r2SCAN+rVV10 run on w-boron monoarsenide finished: ΔE_f = -0.1 eV/atom
DFT-r2SCAN run on orthorhombic Mg4NiSi (space group Cmce, #64) finished: ΔE_f = 0.0 eV/atom